Simulation summary

Compound & Symmetry & Theory & Cell volume [Å³] & Number of atoms in the cell & Volume per atom [Å³] \\
\hline
Tl$_2$TbHoSe$_4$ & P2/m, #10 & r2SCAN+rVV10 & 227.0 & 8 & 28.38 \\